Simulation summary

C16H24Br4N2Zn in P1 was studied in r2SCAN+rVV10 shifted to the HSE06 gap, where its threshold energy for direct absorption of 1 per micrometer equals 4.24 eV, its computed offset of the absorption onset above the band gap equals 0.07 eV, its threshold energy for direct absorption of 10 per micrometer equals 4.38 eV, its direct-transition absorption coefficient α(589 nm) equals 0.00 per μm and its theoretical maximum power conversion efficiency of a 0.5 μm thick solar cell from direct absorption equals 0.0 %.

BaPd4P2 in Cmmm was studied in DFT-r2SCAN, where its reflectivity (450 nm) equals 46 %, its reflectivity (550 nm) equals 44 %, its reflectivity (633 nm) equals 45 % and its reflectivity (650 nm) equals 46 %.